Compound  Space group  Functional  Result
lanthanum zirconium oxide La6Zr3O2  No. 139  r2SCAN+rVV10  cell volume V 614.6 Å³; number of atoms in the cell 22; volume per atom 27.93 Å³
iron platinum  No. 38  DFT-r2SCAN  conventional cell volume 168.2 Å³; number of formula units Z 6; volume per atom 14.01 Å³